{"formula": "C17H10N4O5", "sg": "C2/c", "xc": "r²SCAN+rVV10", "avg. Bader vol. (C) [Å3]": 8.8, "avg. Bader vol. (H) [Å3]": 4.2, "avg. Bader vol. (O) [Å3]": 16.6, "avg. Bader vol. (N) [Å3]": 12.6}
{"formula": "La14YSc", "sg": "P4/mmm, #123", "xc": "r²SCAN", "avg. Bader vol. (La) [Å3]": 36.6, "avg. Bader vol. (Y) [Å3]": 32.3, "avg. Bader vol. (Sc) [Å3]": 29.7}
{"formula": "La6CuAg5", "sg": "Cmmm, #65", "xc": "r²SCAN", "avg. Bader vol. (La) [Å3]": 24.8, "avg. Bader vol. (Cu) [Å3]": 26.5, "avg. Bader vol. (Ag) [Å3]": 30.1}
{"formula": "ZrBi2", "sg": "Pnnm, #58", "xc": "r²SCAN+rVV10", "avg. Bader vol. (Zr) [Å3]": 16.9, "avg. Bader vol. (Bi) [Å3]": 31.8}
{"formula": "Mn2RuZnN", "sg": "P4/mmm, #123", "xc": "r²SCAN", "avg. Bader vol. (Mn) [Å3]": 11.1, "avg. Bader vol. (Ru) [Å3]": 16.6, "avg. Bader vol. (Zn) [Å3]": 14.1, "avg. Bader vol. (N) [Å3]": 8.4}
{"formula": "La5Cu2Au3Al15", "sg": "I4mm, #107", "xc": "r²SCAN", "avg. Bader vol. (La) [Å3]": 22.8, "avg. Bader vol. (Cu) [Å3]": 25.9, "avg. Bader vol. (Au) [Å3]": 35.4, "avg. Bader vol. (Al) [Å3]": 15.8}
{"formula": "Ca4Ru", "sg": "Ibam", "xc": "r²SCAN+rVV10", "avg. Bader vol. (Ca) [Å3]": 27.0, "avg. Bader vol. (Ru) [Å3]": 60.1}
{"formula": "cesium sodium hexacyanocobaltate(III)", "sg": "P21/c, #14", "xc": "r²SCAN", "avg. Bader vol. (Cs) [Å3]": 40.2, "avg. Bader vol. (Na) [Å3]": 8.6, "avg. Bader vol. (Co) [Å3]": 7.7, "avg. Bader vol. (C) [Å3]": 10.5, "avg. Bader vol. (N) [Å3]": 23.9}
{"formula": "C10H8CdCl2N2", "sg": "Pban, #50", "xc": "r²SCAN+rVV10", "avg. Bader vol. (N) [Å3]": 13.6, "avg. Bader vol. (H) [Å3]": 6.1, "avg. Bader vol. (Cd) [Å3]": 15.3, "avg. Bader vol. (C) [Å3]": 10.7, "avg. Bader vol. (Cl) [Å3]": 30.6}
{"formula": "Ca2RhSi", "sg": "R3m, #160", "xc": "r²SCAN+rVV10", "avg. Bader vol. (Ca) [Å3]": 26.9, "avg. Bader vol. (Rh) [Å3]": 33.7, "avg. Bader vol. (Si) [Å3]": 22.4}
{"formula": "La2Ag2Si3", "sg": "Cmcm", "xc": "r²SCAN", "avg. Bader vol. (La) [Å3]": 22.3, "avg. Bader vol. (Ag) [Å3]": 20.0, "avg. Bader vol. (Si) [Å3]": 21.8}
{"formula": "Rb3Hg2Cl2F5", "sg": "I4/mmm, #139", "xc": "r²SCAN", "avg. Bader vol. (Rb) [Å3]": 26.3, "avg. Bader vol. (Hg) [Å3]": 17.8, "avg. Bader vol. (Cl) [Å3]": 35.0, "avg. Bader vol. (F) [Å3]": 15.6}
{"formula": "WO(PO4)", "sg": "Pna21, #33", "xc": "r²SCAN+U", "avg. Bader vol. (W) [Å3]": 9.7, "avg. Bader vol. (P) [Å3]": 2.7, "avg. Bader vol. (O) [Å3]": 16.0}
{"formula": "TaRh6Pt5", "sg": "Cmmm, #65", "xc": "r²SCAN", "avg. Bader vol. (Ta) [Å3]": 11.4, "avg. Bader vol. (Rh) [Å3]": 14.0, "avg. Bader vol. (Pt) [Å3]": 16.1}
{"formula": "SrAu2Al", "sg": "Pnma, #62", "xc": "r²SCAN", "avg. Bader vol. (Sr) [Å3]": 19.0, "avg. Bader vol. (Au) [Å3]": 32.3, "avg. Bader vol. (Al) [Å3]": 8.5}
{"formula": "Y2Pt3Zn", "sg": "Fmmm, #69", "xc": "r²SCAN", "avg. Bader vol. (Y) [Å3]": 14.7, "avg. Bader vol. (Pt) [Å3]": 25.4, "avg. Bader vol. (Zn) [Å3]": 15.2}
{"formula": "potassium manganese chloride", "sg": "Pnma, #62", "xc": "r²SCAN+U", "avg. Bader vol. (K) [Å3]": 20.7, "avg. Bader vol. (Mn) [Å3]": 11.6, "avg. Bader vol. (Cl) [Å3]": 30.3}
{"formula": "K3NbO(HF2)F5", "sg": "C2/c", "xc": "r²SCAN", "avg. Bader vol. (K) [Å3]": 19.4, "avg. Bader vol. (Nb) [Å3]": 9.0, "avg. Bader vol. (O) [Å3]": 20.9, "avg. Bader vol. (H) [Å3]": 0.8, "avg. Bader vol. (F) [Å3]": 16.7}
{"formula": "Na6Si2Se7", "sg": "C2/c, #15", "xc": "r²SCAN+rVV10", "avg. Bader vol. (Na) [Å3]": 10.4, "avg. Bader vol. (Si) [Å3]": 8.4, "avg. Bader vol. (Se) [Å3]": 42.6}
{"formula": "CrNi6Au", "sg": "P4/mmm, #123", "xc": "r²SCAN", "avg. Bader vol. (Cr) [Å3]": 9.7, "avg. Bader vol. (Ni) [Å3]": 11.1, "avg. Bader vol. (Au) [Å3]": 16.8}
{"formula": "BaTaSbS6", "sg": "P312, #149", "xc": "r²SCAN+rVV10", "avg. Bader vol. (Ba) [Å3]": 28.4, "avg. Bader vol. (Ta) [Å3]": 11.9, "avg. Bader vol. (Sb) [Å3]": 15.0, "avg. Bader vol. (S) [Å3]": 31.2}
{"formula": "Ni2Mn3O8", "sg": "Pmn21, #31", "xc": "r²SCAN+U", "avg. Bader vol. (Ni) [Å3]": 9.7, "avg. Bader vol. (Mn) [Å3]": 6.6, "avg. Bader vol. (O) [Å3]": 11.3}
{"formula": "Pd8BiSe2", "sg": "P-1, #2", "xc": "r²SCAN", "avg. Bader vol. (Pd) [Å3]": 16.6, "avg. Bader vol. (Bi) [Å3]": 20.5, "avg. Bader vol. (Se) [Å3]": 16.5}
{"formula": "MnFeRu2", "sg": "Imm2, #44", "xc": "r²SCAN", "avg. Bader vol. (Mn) [Å3]": 10.3, "avg. Bader vol. (Fe) [Å3]": 10.9, "avg. Bader vol. (Ru) [Å3]": 15.7}